[vdW-DF-C09] Ca3SeC3 (Cmmm, no. 65): unit-cell volume (14 atoms) = 288.3 Å³
[r2SCAN] Co4Ni2Rh3 (C2/m, no. 12): unit-cell volume (18 atoms) = 215.5 Å³, volume per atom = 11.97 Å³
[PBEsol] MgHgF4 (P4/mmm, no. 123): unit-cell volume = 72.73 Å³, number of atoms in the cell = 6
[r2SCAN+rVV10] GeMo4Se8 (F-43m, no. 216): unit-cell volume (Z = 4) = 1061 Å³, volume per atom = 20.40 Å³
[r2SCAN+rVV10] SnGe4Si3 (Amm2): unit-cell volume (16 atoms) = 365.3 Å³
[PET-OMAD-S (machine-learned potential)] BaZnInGa2 (Imm2, no. 44): unit-cell volume = 230.0 Å³, number of formula units Z = 2, volume per atom = 23.00 Å³
[r2SCAN] Sr2CaPaO6 (P21/c): unit-cell volume = 313.2 Å³, number of formula units Z = 2, volume per atom = 15.66 Å³
[HSEsol] Hf2Au (I4/mmm, no. 139): unit-cell volume = 119.8 Å³, number of atoms in the cell = 6, volume per atom = 19.97 Å³
[r2SCAN+SOC] ZnZr2Sn (I4/mmm, no. 139): unit-cell volume = 161.6 Å³, number of atoms in the cell = 8, volume per atom = 20.20 Å³
[HSE06] CaCuAsF (P4/nmm, no. 129): unit-cell volume (Z = 2) = 133.1 Å³
[LDA] CdSbP (C2, no. 5): unit-cell volume (12 atoms) = 304.1 Å³
[HSE06] Pb5SnSe5S (Pm, no. 6): unit-cell volume (12 atoms) = 344.3 Å³
[SevenNet-0 (machine-learned potential)] Pb5Se4Te (C2/m): unit-cell volume = 623.4 Å³, number of atoms in the cell = 20
[r2SCAN] Mn2Cr4SeS7 (R3m): unit-cell volume (hexagonal axes) = 788.3 Å³, number of formula units Z = 3
[r2SCAN] PdAs2 (Pa-3): unit-cell volume = 219.1 Å³, number of formula units Z = 4, volume per atom = 18.26 Å³
[r2SCAN] Y2IrAgC (P4/mmm, no. 123): unit-cell volume = 96.86 Å³, number of formula units Z = 1
[MS2] Tm2CdS4 (Fd-3m, no. 227): unit-cell volume = 1362 Å³, number of formula units Z = 8
[MACE-MPA-0 (machine-learned potential)] MnAl2O4 spinel (Fd-3m) (remark: not the ground state): unit-cell volume = 572.1 Å³, number of atoms in the cell = 56
[r2SCAN] Cs2KAgF6 (Fm-3m): unit-cell volume = 781.5 Å³, number of formula units Z = 4, volume per atom = 19.54 Å³
[PBE+D3(BJ)] InVSe4 (P2/m, no. 10): unit-cell volume (Z = 1) = 132.3 Å³
[EAM (force field)] Au2Cu (P-3m1, no. 164): unit-cell volume = 44.58 Å³, number of atoms in the cell = 3
[LDA] ScPt6Ag (P4/mmm, no. 123): unit-cell volume = 120.1 Å³, number of atoms in the cell = 8
[r2SCAN+D4] full-Heusler Co2FeSi: unit-cell volume (16 atoms) = 174.2 Å³
[PBEsol] ZnTiP2O8 (C2/m, no. 12): unit-cell volume = 274.0 Å³, number of atoms in the cell = 24